formula	space group	method	result
BaSr3Zn	#221	DFT-r2SCAN	energy above hull 45 meV/atom; cohesive energy 1.82 eV/atom; states at Fermi level 0.56 per eV per atom; unenhanced Sommerfeld coefficient 6.65 mJ/(mol K²); density 3.00 g/cm³
Ba8AgO2	C2/c	r2SCAN+rVV10	energy above hull 27 meV/atom; cohesive energy 3.47 eV/atom; states at Fermi level 0.79 per eV per atom; unenhanced Sommerfeld coefficient 20.6 mJ/(mol K²); density 3.67 g/cm³
La3Ag4Si2	C2/m	DFT-r2SCAN	energy above hull 29 meV/atom; cohesive energy 4.11 eV/atom; states at Fermi level 0.29 per eV per atom; unenhanced Sommerfeld coefficient 6.21 mJ/(mol K²); density 6.91 g/cm³
AuGa8	#139	DFT-r2SCAN	energy above hull 171 meV/atom; cohesive energy 2.81 eV/atom; states at Fermi level 0.36 per eV per atom; unenhanced Sommerfeld coefficient 7.65 mJ/(mol K²); density 7.90 g/cm³; formation energy with spin-orbit coupling 0.095 eV/atom
Hf3TiN	C2/m	DFT-r2SCAN	energy above hull 90 meV/atom; cohesive energy 6.49 eV/atom; states at Fermi level 0.96 per eV per atom; unenhanced Sommerfeld coefficient 11.35 mJ/(mol K²); density 11.26 g/cm³; formation energy with spin-orbit coupling -0.782 eV/atom
BaMg2Zn	#63	DFT-r2SCAN	energy above hull 4 meV/atom; cohesive energy 1.87 eV/atom; states at Fermi level 0.61 per eV per atom; unenhanced Sommerfeld coefficient 5.80 mJ/(mol K²); density 3.52 g/cm³
Mg2PdCuGe2	#72	DFT-r2SCAN	energy above hull 39 meV/atom; cohesive energy 3.52 eV/atom; states at Fermi level 0.37 per eV per atom; unenhanced Sommerfeld coefficient 5.22 mJ/(mol K²); density 5.91 g/cm³
La2Y2O	#123	r2SCAN+rVV10	energy above hull 49 meV/atom; cohesive energy 5.26 eV/atom; states at Fermi level 0.72 per eV per atom; unenhanced Sommerfeld coefficient 8.55 mJ/(mol K²); density 5.91 g/cm³
Ca4PdPt2Ag	#166	DFT-r2SCAN	energy above hull 28 meV/atom; cohesive energy 4.07 eV/atom; states at Fermi level 0.26 per eV per atom; unenhanced Sommerfeld coefficient 4.88 mJ/(mol K²); density 7.28 g/cm³; formation energy with spin-orbit coupling -0.705 eV/atom
BaSrAuSi3	Fmmm	DFT-r2SCAN	energy above hull 18 meV/atom; cohesive energy 4.20 eV/atom; states at Fermi level 0.16 per eV per atom; unenhanced Sommerfeld coefficient 2.34 mJ/(mol K²); density 5.61 g/cm³; formation energy with spin-orbit coupling -0.669 eV/atom
ScMg2Au8	C2/m	DFT-r2SCAN	energy above hull 25 meV/atom; cohesive energy 3.68 eV/atom; states at Fermi level 0.29 per eV per atom; unenhanced Sommerfeld coefficient 7.4 mJ/(mol K²); density 14.36 g/cm³; formation energy with spin-orbit coupling -0.521 eV/atom
Zr2Ni3Al9	#15	DFT-r2SCAN	energy above hull 52 meV/atom; cohesive energy 4.68 eV/atom; states at Fermi level 0.37 per eV per atom; unenhanced Sommerfeld coefficient 12.0 mJ/(mol K²); density 4.79 g/cm³
MgNbPd2	#123	DFT-r2SCAN	energy above hull 40 meV/atom; cohesive energy 4.57 eV/atom; states at Fermi level 0.45 per eV per atom; unenhanced Sommerfeld coefficient 4.28 mJ/(mol K²); density 8.66 g/cm³
Ca3AcTi4O12	#6	r2SCAN+U	energy above hull 5 meV/atom; states at Fermi level 0.15 per eV per atom; unenhanced Sommerfeld coefficient 7.2 mJ/(mol K²); density 5.19 g/cm³; formation energy with spin-orbit coupling -3.476 eV/atom
Y2PdSi2	#127	DFT-r2SCAN	energy above hull 79 meV/atom; cohesive energy 5.25 eV/atom; states at Fermi level 0.59 per eV per atom; unenhanced Sommerfeld coefficient 6.95 mJ/(mol K²); density 5.76 g/cm³
ScRh2Zn	#225	DFT-r2SCAN	energy above hull 9 meV/atom; cohesive energy 4.92 eV/atom; states at Fermi level 0.44 per eV per atom; unenhanced Sommerfeld coefficient 4.20 mJ/(mol K²); density 8.88 g/cm³
BaLa2VN4	#63	DFT-r2SCAN	energy above hull 86 meV/atom; cohesive energy 5.57 eV/atom; states at Fermi level 0.40 per eV per atom; unenhanced Sommerfeld coefficient 7.52 mJ/(mol K²); density 6.09 g/cm³
Nb6Mo5Co	#71	DFT-r2SCAN	energy above hull 28 meV/atom; cohesive energy 6.06 eV/atom; states at Fermi level 0.61 per eV per atom; unenhanced Sommerfeld coefficient 17.3 mJ/(mol K²); density 9.27 g/cm³
BaSr3Cu4	P3m1	r2SCAN+rVV10	energy above hull 4 meV/atom; cohesive energy 3.11 eV/atom; states at Fermi level 0.55 per eV per atom; unenhanced Sommerfeld coefficient 10.40 mJ/(mol K²); density 4.30 g/cm³
Hf3Pd2Al4	#12	DFT-r2SCAN	energy above hull 81 meV/atom; cohesive energy 5.26 eV/atom; states at Fermi level 0.57 per eV per atom; unenhanced Sommerfeld coefficient 12.06 mJ/(mol K²); density 9.12 g/cm³; formation energy with spin-orbit coupling -0.631 eV/atom
MgRuZn2	P4/mmm	DFT-r2SCAN	energy above hull 82 meV/atom; cohesive energy 2.86 eV/atom; states at Fermi level 0.42 per eV per atom; unenhanced Sommerfeld coefficient 4.00 mJ/(mol K²); density 7.42 g/cm³
C14 Laves phase KPb2	-	DFT-r2SCAN	energy above hull 13 meV/atom; cohesive energy 2.43 eV/atom; states at Fermi level 0.39 per eV per atom; unenhanced Sommerfeld coefficient 2.73 mJ/(mol K²); density 7.12 g/cm³; formation energy with spin-orbit coupling -0.307 eV/atom
CeCuSi	#194	DFT-r2SCAN	energy above hull 0.0 meV/atom; cohesive energy 4.81 eV/atom; states at Fermi level 0.60 per eV per atom; unenhanced Sommerfeld coefficient 4.26 mJ/(mol K²); density 6.26 g/cm³
Ti6C3O2N	C2/m	DFT-r2SCAN	energy above hull 0.0 meV/atom; cohesive energy 6.93 eV/atom; states at Fermi level 0.31 per eV per atom; unenhanced Sommerfeld coefficient 8.6 mJ/(mol K²); density 5.15 g/cm³